DFT results

formula	symmetry	theory	result
Ti3Ag3Au	Cmmm	PET-OMat-S (machine-learned potential)	cell volume 480.7 Å³; number of atoms in the cell 28
Ba4SO3	Pm-3m	PET-OMAD-S (machine-learned potential)	cell volume (Z = 1) 194.4 Å³
PbSiCSn	No. 160	rev-vdW-DF2	cell volume (hexagonal axes) 493.8 Å³; number of atoms in the cell 24
GeSi5	No. 12	Tersoff (force field)	cell volume (Z = 4) 490.4 Å³
BaHg6	Pnma	r2SCAN	cell volume 777.0 Å³; number of formula units Z 4
fluorite-type magnesium hydride	-	rVV10	cell volume (Z = 4) 107.2 Å³
huanzalaite (magnesium tungsten oxide)	-	r2SCAN	cell volume 131.1 Å³; number of formula units Z 2
lithium thallium beryllium fluoride (LiTlBeF4)	No. 173	HSE06	cell volume 208.6 Å³; number of formula units Z 2
CuAlSe2	P63/mmc	LDA	cell volume 168.7 Å³; number of atoms in the cell 8; volume per atom 21.08 Å³
Hf-Ag compound Hf2Ag	No. 139	r2SCAN	cell volume (Z = 2) 122.1 Å³
Rh-Ni compound Rh4Ni3	No. 8	PET-OMat-S (machine-learned potential)	cell volume 178.9 Å³; number of atoms in the cell 14
calcium palladium indium antimonide (Ca2Pd4InSb3)	No. 115	r2SCAN	cell volume 222.2 Å³; number of atoms in the cell 10; volume per atom 22.22 Å³